First-principles data

When Tl4GeSe4 (space group C2/c) is calculated with r2SCAN+rVV10, the unit cell volume (Z = 8) is 2105 Å³.

We ran MACE-MPA-0 (machine-learned potential) on TlInS$_{2}$-III (space group P6$_{3}$/mmc) and found that its unit cell volume is 197.9 Å³ and its number of atoms in the cell is 8.

We ran mBEEF on Bi2O2Se (space group I4/mmm) and found that its unit cell volume is 186.4 Å³ and its number of atoms in the cell is 10.

We ran r2SCAN+U on Ag$_{2}$Ni$_{3}$Mn$_{3}$FePt(AsO$_{4}$)$_{2}$(PO$_{4}$)$_{4}$ (space group P2) and found that its unit cell volume (80 atoms) is 910.4 Å³.

When Li$_{2}$TiF$_{6}$ (space group P$\bar{3}$1m) is calculated with SCAN, the unit cell volume is 89.37 Å³ and the number of atoms in the cell is 9.

We ran LAK on spinel MnFe$_{2}$O$_{4}$ and found that its unit cell volume (56 atoms) is 627.2 Å³ and its volume per atom is 11.20 Å³.

When AlB2 (space group P6/mmm) is calculated with SG4, the unit cell volume is 25.27 Å³ and the number of atoms in the cell is 3.

We ran vdW-DF-cx on SiB$_{6}$ (space group Pm$\bar{3}$m) and found that its unit cell volume (Z = 1) is 70.63 Å³.

When Ni$_{14}$ZnSi (space group I4/mmm) is calculated with DFT-r2SCAN, the unit cell volume (32 atoms) is 339.8 Å³ and the volume per atom is 10.62 Å³.

We ran DFT-r2SCAN on YGaBr$_{6}$ (space group Fm$\bar{3}$m) and found that its unit cell volume (Z = 4) is 1197 Å³.

We ran r2SCAN+rVV10 on CsCu2Cl3 (space group Cmcm) and found that its unit cell volume is 586.8 Å³, its number of atoms in the cell is 24 and its volume per atom is 24.45 Å³.

We ran r2SCAN+D4 on Ta$_{2}$SbS$_{10}$ (space group P2$_{1}$2$_{1}$2) and found that its unit cell volume is 1460 Å³ and its number of formula units Z is 4.

We ran DFT-PBEsol on FeCo$_{2}$In$_{4}$ (space group I4/mmm) (remark: doubtful) and found that its unit cell volume is 232.9 Å³, its number of atoms in the cell is 14 and its volume per atom is 16.64 Å³.

We ran DFT-r2SCAN on NaLiBe$_{3}$O$_{4}$ (space group I4/m) and found that its unit cell volume (72 atoms) is 566.6 Å³ and its volume per atom is 7.870 Å³.

We ran PET-MAD-S 1.6 (machine-learned potential) on Ga$_{3}$As$_{2}$Sb (space group P31m) and found that its unit cell volume (Z = 2) is 297.3 Å³.

When Ca$_{2}$(CN$_{2}$)Cl$_{2}$ (space group C2/m) is calculated with r2SCANh, the unit cell volume (14 atoms) is 255.4 Å³.

When ordered Ta$_{0.5}$Nb$_{0.5}$Mo$_{4}$ (space group Cmmm) is calculated with MACE-MPA-0 (machine-learned potential), the unit cell volume is 322.8 Å³ and the number of atoms in the cell is 20.

We ran DFT-r2SCAN on chalcopyrite AgGaSe$_{2}$ (space group I$\bar{4}$2d) and found that its unit cell volume is 397.9 Å³ and its number of atoms in the cell is 16.

When LaCuSe$_{2}$ (space group P6$_{3}$/mmc) is calculated with SevenNet-0 (machine-learned potential), the unit cell volume (8 atoms) is 268.2 Å³ and the volume per atom is 33.53 Å³.

We ran DFT-r2SCAN on BaO$_{2}$ (space group Pnma) and found that its unit cell volume is 199.9 Å³ and its number of formula units Z is 4.

We ran DFT-r2SCAN on GdCuAs$_{2}$ (space group P4/nmm) and found that its unit cell volume (8 atoms) is 152.2 Å³ and its volume per atom is 19.03 Å³.

When alpha-PbO$_{2}$ is calculated with optB86b-vdW, the unit cell volume (Z = 4) is 168.4 Å³.

When MoSSe (space group Cm) is calculated with GFN1-xTB (tight binding) (remark: doubtful: it relaxed to a cell whose proportions differ from the given one's by over 8%), the unit cell volume is 339.0 Å³ and the number of atoms in the cell is 18.

When LaRuSi$_{3}$ (space group I4mm) is calculated with DFT-PBE, the unit cell volume is 182.4 Å³ and the number of atoms in the cell is 10.

When La$_{2}$Au$_{3}$Sn$_{6}$ (space group I4mm) is calculated with DFT-r2SCAN, the unit cell volume (Z = 2) is 571.6 Å³.

When Mg$_{7}$Ga (space group I4/mmm) is calculated with DFT-r2SCAN, the unit cell volume (Z = 2) is 341.9 Å³ and the volume per atom is 21.37 Å³.

When Tutton salt Rb$_{2}$Mg(SeO$_{4}$)$_{2}$·6H$_{2}$O is calculated with DFT-r2SCAN, the unit cell volume (62 atoms) is 721.1 Å³ and the volume per atom is 11.63 Å³.

When Mg$_{5}$Ti$_{3}$ (space group I4/mmm) is calculated with PET-OMAD-S (machine-learned potential), the unit cell volume is 307.5 Å³ and the number of formula units Z is 2.

We ran DFT-r2SCAN on In(SO$_{4}$)(OH) (space group C2/c) and found that its unit cell volume is 382.1 Å³ and its number of formula units Z is 4.

When Zn$_{3}$C$_{4}$H$_{4}$Cl$_{6}$ (space group P$\bar{1}$) is calculated with DFT-r2SCAN, the unit cell volume is 1178 Å³ and the number of formula units Z is 4.

We ran r2SCAN+rVV10 on Tl$_{2}$ZrBr$_{6}$ (space group R$\bar{3}$) and found that its unit cell volume (hexagonal axes, 27 atoms) is 856.7 Å³ and its volume per atom is 31.73 Å³.

When C4N6 (space group Cmce) is calculated with r2SCAN+rVV10, the unit cell volume is 532.8 Å³, the number of atoms in the cell is 40 and the volume per atom is 13.32 Å³.